First-principles data

According to r²SCAN + spin-orbit coupling, BaPdPtO6 (space group P312, No. 149) (remark: may be wrong, to judge by measurements) has a magnetic anisotropy constant of -34.1 MJ/m³ and a magnetic anisotropy energy of -29 meV per magnetic atom. At the r²SCAN + spin-orbit coupling level, Rb4Mn3F10 (space group I4/mmm) shows a magnetic anisotropy constant of 0.024 MJ/m³ and a magnetic anisotropy energy of 0.014 meV per magnetic atom.